{"compound": "TiPd₅Au₂", "space_group": "I4/mmm", "method": "r2SCAN", "real part of the dielectric function at 633 nm": -15, "imaginary part of the dielectric function at 633 nm": 36}
{"compound": "Sr₂NiPd₄Ga₃", "space_group": "P-4m2", "method": "r2SCAN", "real part of the dielectric function at 633 nm": -10, "imaginary part of the dielectric function at 633 nm": 14}
{"compound": "La₂Rh₃Cu₇", "space_group": "P2/m", "method": "r2SCAN", "real part of the dielectric function at 633 nm": -6.6, "imaginary part of the dielectric function at 633 nm": 25}
{"compound": "Sc₂NbC₂", "space_group": "C2/c", "method": "r2SCAN", "real part of the dielectric function at 633 nm": 4.1, "imaginary part of the dielectric function at 633 nm": 9.9}